{"compound": "YMg(100) (Pm-3m) on SrO(100) (Fm-3m), coincidence cell 2", "method": "r2SCAN+rVV10", "shortest nearest-neighbour distance across the interface [Å]": 2.33, "interface dipole potential step ΔV [eV]": 2.65}
{"compound": "Ta₅Ga₂Sn", "space_group": "I4/mcm", "method": "r²SCAN", "elastic tensor component C11 [GPa]": 369, "elastic tensor component C12 [GPa]": 103, "elastic tensor component C13 [GPa]": 130, "elastic tensor component C33 [GPa]": 298, "elastic tensor component C44 [GPa]": 89.9, "elastic tensor component C66 [GPa]": 101}
{"compound": "In4SnO7", "space_group": "Pmn21", "method": "r²SCAN", "volumetric mass density [g/cm3]": 5.35, "energy relative to competing phases [meV per atom]": 269, "E_coh per atom [eV atom⁻¹]": 4.24}
{"compound": "LaFe₂C₂", "space_group": "I4/mmm", "method": "r²SCAN", "d_NN(Fe–C) [Å]": 1.93, "d_NN(La–C) [Å]": 2.98}
{"compound": "Cu₃VTeS₃", "space_group": "R3m", "system": "holes", "method": "r2SCAN with spin–orbit coupling", "remark": "The undoped crystal's own electrons and holes change the coefficient by 10 μV/K or more up to 10¹⁸ per cm³ at 900 K, and the second set's often at heavier doping and lower temperature too. Those values hang on the gap, and on giving electrons and holes the same relaxation time. r2SCAN usually makes a gap too narrow. HSE06 gives these bands a gap of 1.56 eV", "peak τ-scaled power factor σS²/τ at 300 K under the constraint abs(S) ≥ 100 μV K⁻¹ [×10¹⁰ W/(m K² s)]": 4.2}
{"compound": "ZnBeTe₂", "space_group": "P-4m2", "system": "(112) facet", "method": "the study of adsorption in HSE06 (starting from r2SCAN's structures)", "HSE06-calculated hydrogen adsorption energy ΔE_H [eV]": 1.45}
{"compound": "C22H8F8", "space_group": "P-1", "method": "r2SCAN+rVV10", "effective mass of electrons at an angle of 8° to [011] [m_0]": 5.6, "effective electron mass at 24° to the b* axis [m_0]": 7.3}
{"compound": "Pt₂B", "space_group": "P6₃/mmc", "system": "Te-for-B substitution, 1 in 8", "method": "vdW-DF2", "mean density of states in a window of roughly ±0.4 eV centred on E_F [states/eV per atom]": 0.466}
{"compound": "CdClF", "space_group": "R-3m", "method": "r2SCAN+rVV10 shifted to the HSE06 gap", "refractive index in the long-wavelength limit": 1.76, "electronic dielectric constant": 3.10, "n at 589 nm": 1.79, "static electronic birefringence": 0.035, "birefringence Δn at 589 nm": 0.037, "Abbe coefficient": 40}
{"compound": "BaPdGe₃", "space_group": "I4mm", "system": "-1% uniaxial strain along [110]", "method": "r²SCAN", "min. optical phonon freq. at Γ (imag. as negative) [cm-1]": 98.67}
{"compound": "Al₂O₃–SiO₂–Y₂O₃–TiO₂ glass (35.1 mol% Al₂O₃, 35.8 mol% SiO₂, 14.2 mol% Y₂O₃, 14.9 mol% TiO₂)", "method": "r²SCAN", "remark": "a learned potential made the glass", "DC dielectric constant": 9.369}
{"compound": "ZrPbO₄", "space_group": "Cmmm", "system": "on the lattice of ZrSnO4", "method": "MS2", "calculated minimum direct band gap [eV]": 1.883}
{"compound": "AlSr₂NbO₆", "space_group": "P4/mmm", "system": "P4/mmm order with 67% unlike pairs", "method": "PBEsol", "volume [A^3/atom]": 11.8}
{"compound": "Li3Y3PuSe8", "space_group": "R-3m", "method": "r2SCAN+rVV10", "Y 4d electron count per atom (filled states)": 1.8, "Pu 6d electron count per atom (filled states)": 2.5, "Pu 5f electron count per atom (filled states)": 5.1, "centre of gravity of the occupied Pu 5f states with respect to the top of the valence band [eV]": -1.19, "Se 4p electron count per atom (filled states)": 4.7, "centre of gravity of the occupied Se 4p states with respect to the top of the valence band [eV]": -1.87}
{"compound": "Mg₂Zn₄S₂Te₃Se", "space_group": "C2", "method": "PBEsol", "remark": "doubtful", "direction-averaged optical dielectric constant": 6.955, "zero-frequency electronic refractive index (directional average)": 2.637}
{"compound": "HgC₂NH₂I₂", "space_group": "P-1", "method": "r2SCAN+rVV10", "E above hull [meV per atom]": 188, "E_coh per atom [eV atom⁻¹]": 3.67, "volumetric mass density [g/cm3]": 4.81, "E_form (SOC) [eV atom⁻¹]": -0.098}
{"compound": "BaS₃", "space_group": "P-42₁m", "system": "at 300 K", "method": "r2SCAN+rVV10", "phonon frequency at 50% of cumulative κ_lat (grain size 100 nm) [cm-1]": 54, "phonon frequency at 90% of cumulative κ_lat (grain size 100 nm) [cm-1]": 94}
{"compound": "La2Cr2Ge2N", "space_group": "C2/m", "method": "r²SCAN", "max. atomic-sphere spin moment m_s [μB]": 2.50}
{"compound": "ullmannite-type PdSbS", "method": "HSE06", "calculated VBM–CBM gap [eV]": 0.00}
{"compound": "AlTaO₄", "space_group": "Pnc2", "method": "r²SCAN", "E above hull [meV per atom]": 40, "E_coh per atom [eV atom⁻¹]": 6.99, "volumetric mass density [g/cm3]": 7.45, "E_form (SOC) [eV atom⁻¹]": -3.167, "experiment": "AlTaO4 (alumotantite, Pbcn): density 7.47 g/cm³"}
{"compound": "Na₃CeY₂O₆", "space_group": "C2/m", "method": "HSE06", "calculated VBM–CBM gap [eV]": 3.07}
{"compound": "BaGaSbF", "space_group": "P4/nmm", "system": "(100) facet, 9.6 Å film", "method": "HSE06", "surface EA [eV]": 3.02}
{"compound": "LaMgSn", "space_group": "P4/nmm", "method": "r²SCAN", "La 5d electron count per atom (filled states)": 2.3, "occupied La 5d band centre relative to E_F [eV]": -1.97, "La 4f electron count per atom (filled states)": 0.1, "occupied La 4f band centre relative to E_F [eV]": -1.59, "Sn 5s electron count per atom (filled states)": 1.5, "occupied Sn 5s band centre relative to E_F [eV]": -7.86}
{"compound": "Al₃Sn(BO₃)₄", "space_group": "R32", "method": "r²SCAN", "F_vib including zero-point energy at 50 K [meV per atom]": 106, "F_vib including zero-point energy at 100 K [meV per atom]": 106, "F_vib including zero-point energy at 200 K [meV per atom]": 101, "F_vib including zero-point energy at 298 K [meV per atom]": 91, "F_vib including zero-point energy at 600 K [meV per atom]": 33, "F_vib including zero-point energy at 1000 K [meV per atom]": -95}
{"compound": "Zr₄SnSbN₂", "space_group": "P-6m2", "method": "r²SCAN", "calculated E_g (with SOC) [eV]": 0.00}
{"compound": "Li₂BaV₂O₇", "space_group": "R32", "method": "r²SCAN", "mean Bader charge on lithium atoms [e]": 0.90, "mean Bader charge on barium atoms [e]": 1.69, "mean Bader charge on vanadium atoms [e]": 2.27, "mean Bader charge on oxygen atoms [e]": -1.15}
{"compound": "Cs₂LuAgBr₆", "space_group": "Fm-3m", "method": "HSE06+BSE", "remark": "doubtful", "lowest direct exciton binding energy [eV]": 0.756, "RI at 589 nm (incl. excitons)": 2.015}
{"compound": "MoRuRhPt", "space_group": "Pmmm", "method": "PBEsol", "min. optical phonon freq. at Γ (imag. as negative) [cm-1]": 94.76, "EPC constant λ": 0.591, "electron mean free path (EMFP) at 300 K [nm]": 4.191}
{"compound": "Hf(SO4)2", "space_group": "Pnma", "system": "at 300 K", "method": "r²SCAN", "lattice thermal conductivity κ_L of an individual 100 nm crystallite along the a axis [W/m-K]": 1.1, "phonon thermal conductivity in the c direction inside one 100 nm grain [W/m-K]": 1.0}
{"compound": "TlAgHg₂S₄", "space_group": "Pmn2₁", "system": "neutral Ag-site vacancy, Ag-rich", "method": "r2SCAN+rVV10", "ΔE_f [eV]": 1.20}
{"compound": "BaIn(AsO4)2", "space_group": "C2/m", "method": "r²SCAN", "principal EFG component V_zz at the Ba site [×10²¹ V/m²]": -17.1, "(V_xx − V_yy)/V_zz at the Ba site": 0.05, "magnitude of the Ba quadrupole coupling constant [MHz]": 97.4, "highest Ba NQR frequency [MHz]": 48.7, "principal EFG component V_zz at the In site [×10²¹ V/m²]": -3.74, "(V_xx − V_yy)/V_zz at the In site": 0.34}
{"compound": "LaAg₂Ga₂", "space_group": "I4/mmm", "method": "r²SCAN", "formation energy per atom [eV atom⁻¹]": -0.46}